Task: estimate the r2SCAN+U result for ZnCo$_3$F$_8$ (space group No. 21).
Answer: 3d orbital population per Zn atom (occupied states) 10, DOS-weighted average of E − E$_{VBM}$ over occupied Zn 3d states -4.07 eV, 3d orbital population per Co atom (occupied states) 7.1, DOS-weighted average of E − E$_{VBM}$ over occupied Co 3d states -2.17 eV, 2p orbital population per F atom (occupied states) 5.7 and DOS-weighted average of E − E$_{VBM}$ over occupied F 2p states -3.93 eV

Task: estimate the r2SCAN with HSE06 band edges result for N on In's site in Mg2InPN4 (space group Pmn21) (in equilibrium with the phases into which the crystal would decompose).
Answer: E$_{form}$ at the VBM (q = +2) 4.89 eV, E$_{form}$ at the VBM (q = +1) 5.87 eV, E$_{form}$ at the VBM (q = 0) 5.71 eV, E$_{form}$ at the VBM (q = -1) 7.90 eV and E$_{form}$ at the VBM (q = -2) 10.96 eV

Q: What does r2SCAN+U give for ZnMoF5 (space group I-4)?
A: The net magnetization is 0.00 μB per atom.

Q: What does r²SCAN give for Li$_5$Au$_5$Ge$_2$ (space group No. 166)?
A: The real part of the dielectric function at 633 nm is -6.2 and the imaginary part of the dielectric function at 633 nm is 17.

Q: What does r²SCAN give for HfTi$_2$Nb$_4$Mo(001) surface (space group No. 12)?
A: The surface energy per unit area is 2.33 J/m².

Q: What does r²SCAN give for BaGa12O19 (space group P63mc)?
A: The formation energy per atom is -2.17 eV per atom.

Task: estimate the r2SCAN+U result for Sr$_3$TiNb$_2$O$_9$ (space group No. 164).
Answer: Bader volume averaged over Sr sites 16.2 Å^3, Bader volume averaged over Ti sites 7.1 Å^3, Bader volume averaged over Nb sites 9.4 Å^3 and Bader volume averaged over O sites 13.0 Å^3

Task: estimate the r²SCAN result for ScPdGe (space group P-62m).
Answer: r2SCAN resistivity of a square wire of width 8 nm at 300 K 37.8 micro-ohm cm

Task: estimate the r2SCAN+rVV10 result for C$_2$H$_4$CdIN$_5$ (space group No. 14).
Answer: mean Bader effective charge Q$_B$ of Cd 1.11 e, mean Bader effective charge Q$_B$ of C 1.64 e, mean Bader effective charge Q$_B$ of N -1.13 e, mean Bader effective charge Q$_B$ of H 0.45 e and mean Bader effective charge Q$_B$ of I -0.53 e

Task: estimate the r²SCAN result for Nb$_2$Fe (space group No. 141).
Answer: maximum on-site magnetic moment 2.40 μB, μ_0M_s 0.55 T, modulus of the electron spin polarization P(E$_F$) 9 % and E(lowest non-FM order) − E(FM) 7 meV per magnetic atom

Q: What does r2SCAN+U give for FrFeCr$_2$O$_8$ (space group No. 147)?
A: The largest local spin moment inside an integration sphere is 4.00 μB.

Q: What does PBE0 give for a nearest-neighbor Al$_{\mathrm{Ga}}$–N$_{\mathrm{O}}$ pair in beta-Ga$_2$O$_3$ (space group No. 12)?
A: The pair binding energy (> 0 is attractive) for Al$_{\mathrm{Ga}}^{0}$ + N$_{\mathrm{O}}^{+}$ -> (Al$_{\mathrm{Ga}}$-N$_{\mathrm{O}}$)$^{+}$ is -0.08 eV, the pair binding energy (> 0 is attractive) for Al$_{\mathrm{Ga}}^{0}$ + N$_{\mathrm{O}}^{0}$ -> (Al$_{\mathrm{Ga}}$-N$_{\mathrm{O}}$)$^{0}$ is -0.11 eV and the pair binding energy (> 0 is attractive) for Al$_{\mathrm{Ga}}^{0}$ + N$_{\mathrm{O}}^{-}$ -> (Al$_{\mathrm{Ga}}$-N$_{\mathrm{O}}$)$^{-}$ is -0.17 eV.

Q: What does r²SCAN give for Mg2Zn3 (space group Cmce)?
A: The Drude plasma frequency is 5.23 eV, the rms Fermi velocity ⟨v_F²⟩^(1/2) is 8.93 ×10⁵ m/s, the ρ$_{0λ}$ product is 18.2 ×10⁻¹⁶ Ω m², the smallest intraband plasma frequency is 4.19 eV, the largest principal plasma frequency is 6.11 eV and the ρλ along the most favorable axis is 14.3 ×10⁻¹⁶ Ω m².

Q: What does PET-OMat-S (machine-learned potential) give for PbSi$_2$CGe$_2$ (space group No. 156) (+2% equibiaxial strain in (11-20))?
A: The lowest optical phonon frequency at Γ (imaginary shown as negative) is 56.87 1/cm.

Task: estimate the r²SCAN result for Hf$_3$Zr$_2$Sn$_2$ (space group No. 12).
Answer: imaginary part of the interband dielectric function at 3 eV 16 and imaginary part of the interband dielectric function at 5 eV 11

Task: estimate the r²SCAN result for Ca$_3$Ag$_5$F$_{12}$ (space group No. 189).
Answer: d(log moment)/d(log volume) -0.03 and bulk modulus B 67.2 GPa

Q: What does r2SCAN+rVV10 give for Tl2Ag2USe4 (space group #12)?
A: The average electron effective mass is 3.60 m₀.

Q: What does HSEsol give for Ti$_2$SbTe$_2$ (space group No. 166)?
A: The mean density of states in a window of roughly ±0.2 eV centred on E$_F$ is 0.441 states/eV per atom.

Q: What does r2SCAN+rVV10 give for AgSeCl (space group No. 12)?
A: The cell volume per atom is 23.2 Å³/atom.

Task: estimate the r²SCAN result for CaPdPb (space group P-62m).
Answer: Ca-site V$_{zz}$ 0.74 ×10²¹ V/m², EFG asymmetry parameter η at the Ca site 0.15, absolute value of the nuclear quadrupole coupling constant of calcium 0.733 MHz, position of the highest-frequency peak in the calcium NQR spectrum 0.157 MHz, Pb-site V$_{zz}$ -27.6 ×10²¹ V/m² and EFG asymmetry parameter η at the Pb site 0.35

Q: What does r2SCAN and r2SCAN+rVV10 give for SrSe$_2$F$_{10}$ (space group No. 15)?
A: The static dielectric constant ε$_0$ is 8.1.

Q: What does r²SCAN give for Ba$_3$Al$_{12}$S$_{20}$(110) surface (space group No. 6)?
A: The surface energy per unit area is 0.53 J/m².

Task: estimate the WC result for SrCa$_2$F$_6$ (space group No. 162).
Answer: cell volume per atom 16.7 Å³/atom

Task: estimate the PBEsol result for Bi2Ru2O7 (space group Fd-3m).
Answer: mass per unit volume 9.03 g/cm3, formation energy ΔE$_{cp}$ relative to the most competing phases -6 meV/atom and D(E$_F$) 0.16 per eV per atom